Calculated properties

formula & symmetry & case & method & relative volume change [%] \\
\hline
Ge2LaMnPd & I-4m2, tetragonal & 10 GPa & DFT (PBEsol) & -7.526 \\
SnGe3C2 & P3m1 & at 5 GPa & r2SCAN meta-GGA & -4.330 \\
Ca2O3Sr & P-3m1, trigonal & 6 GPa & r2SCAN meta-GGA & -4.868 \\
As2SSe2 & R-3m, rhombohedral & 8 GPa & r²SCAN+D3(BJ) & -11.94 \\